DFT results

r²SCAN+U run on monoclinic Cu2 Mg1 O4 (P2/c) finished: cell volume V = 151.6 Å³, number of atoms in the cell = 14, volume per atom = 10.83 Å³
mBEEF run on orthorhombic Ag1 Au1 (Pmmn) finished: cell volume V = 68.72 Å³, number of formula units Z = 2